Within r²SCAN, Li₃Y(BO₃)₂ (P2₁/c) is found to have an elastic constant C44 of 45.4 GPa, an elastic constant C55 of 54.6 GPa, an elastic constant C66 of 44.3 GPa, an elastic constant C15 of -7.8 GPa, an elastic constant C25 of -1.5 GPa and an elastic constant C35 of -4.7 GPa.
SrAg5 (P6/mmm) (-1.5% biaxial strain in the (11-20) plane) was studied in optB88-vdW, where its density of states within about 0.2 eV of the Fermi energy equals 0.413 states/eV per atom, its total energy per atom referenced to zero strain equals 2.936 meV per atom and its mean in-plane normal stress in the tension-positive convention equals -1.417 GPa.
MgHg₂Cd₂Se₅ (I4̄m2) was studied in r2SCAN+rVV10, where its rigidity modulus equals 14.1 GPa, its Young's modulus (Y) equals 38.9 GPa, its Poisson's coefficient ν equals 0.38, its ρ equals 6.17 g cm⁻³, its bulk modulus (K) equals 52.9 GPa and its universal anisotropy index A^U equals 1.4.
Ac₄N₂Te₂S (C2/m) was studied in r2SCAN+rVV10, where its elastic constant C44 equals 21.0 GPa, its elastic constant C55 equals 25.7 GPa, its elastic constant C66 equals 38.2 GPa, its elastic constant C15 equals -0.4 GPa, its elastic constant C25 equals -5.0 GPa and its elastic constant C35 equals 2.1 GPa.
Within r²SCAN, PdGeSe (Pca2₁) is found to have a CIE L* of 80, a colour parameter a* of 0.00, a yellowness (b*) of 2 and a chroma (C*ab) of 2.
TiNbCu₂Sn₄ (P4mm) was studied in r²SCAN, where its real part of the dielectric constant at a wavelength of 633 nm equals 9.0 and its Im(ε) at 633 nm equals 31.
Within r²SCAN, CsKPdH₄ (I4̄m2) is found to have an energy separation between the two highest valence bands of 0.41 eV.
Ba2NiZn4 (I4/mmm) was studied in r²SCAN, where its partial DOS of Ba 5d states at EF per eV and Ba atom equals 1.29, its partial DOS of Ni 3d states at EF per eV and Ni atom equals 0.45 and its partial DOS of Zn 3d states at EF per eV and Zn atom equals 0.005.
Within HSE06, Ag₂MnSiSe₄ (Pc) is found to have a mean atomic volume of 25.3 Å³ per atom.
Within LDA, a neutral vacancy on the Te sublattice in ordered SnS₁.₅Te₀.₅ (P3m1) (24-atom supercell, referenced to the pure elements) is found to have a formation enthalpy of 0.43 eV.
Within r2SCAN+U, SrMgCo(PO₄)₂ (P1̄) is found to have a maximum spin moment within an atomic sphere of 2.57 μ_B.
Within r²SCAN, Sc₂Rh₅SnGe₂ (P4/mbm) is found to have a reflectance at 450 nm of 45 %, a reflectance at 550 nm of 50 %, a reflectance at 633 nm of 53 % and a reflectance at 650 nm of 53 %.
P-type carriers in orthorhombic germanium disulphide (Fdd2) was studied in r2SCAN+SOC (remark: The holes are so heavy that they may hop rather than move in bands, which the calculation assumes), where its thermopower at 900 K for a doping level of 1e+18 cm⁻³ equals 844 μV/K, its thermopower at 900 K for a doping level of 1e+19 cm⁻³ equals 645 μV/K, its thermopower at 900 K for a doping level of 1e+20 cm⁻³ equals 447 μV/K and its thermopower at 900 K for a doping level of 1e+21 cm⁻³ equals 248 μV/K.
Ti10MnSb5 (I422) was studied in r²SCAN, where its Ti 3d electron count per atom (filled states) equals 3.0, its EF-referenced center of mass of the occupied Ti 3d partial DOS equals -1.44 eV, its Mn 3d electron count per atom (filled states) equals 5.7, its EF-referenced center of mass of the occupied Mn 3d partial DOS equals -2.61 eV, its Sb 5s electron count per atom (filled states) equals 1.5 and its EF-referenced center of mass of the occupied Sb 5s partial DOS equals -10.49 eV.
Within HSE06+D3, Li₂PtO₂ (Immm) is found to have a mean atomic volume of 9.9 Å³ per atom.
LaAgZn₂ (Pnma) was studied in r²SCAN, where its unscreened Drude plasma frequency ħω_p equals 2.99 eV, its minimum principal-axis bare plasma energy ħω_p,min equals 2.75 eV, its lowest plasmon excitation energy equals 11.86 eV, its −ε′/ε″ (633 nm) equals 0.27, its αs (opaque sample) equals 36 % and its visible transmittance T_vis at a film thickness of 10 nm equals 23 %.